Crystal; Space group; Method; Plasma energy ħω_p [eV]; Root-mean-square Fermi velocity [×10⁵ m/s]; λ × ρ0 [×10⁻¹⁶ Ω m²]; Lowest plasma frequency ωp [eV]; Plasma frequency along the direction where it is highest [eV]; Product of bulk resistivity and mean free path (ρ0λ) along the optimal axis [×10⁻¹⁶ Ω m²]
ScTaRh2; P4/mmm; r2SCAN; 5.50; 4.80; 8.46; 5.00; 6.39; 7.05
Hg2ReF6; P-31m; r²SCAN+rVV10; 1.81; 2.16; 49.6; 0.71; 2.17; 38.7
SrPt4Ga2Al; R-3m; r2SCAN; 5.34; 6.96; 13.3; 3.53; 6.04; 10.2
Zr3TiZn2; Cmmm; r2SCAN; 2.71; 2.59; 18.5; 2.42; 3.18; 14.6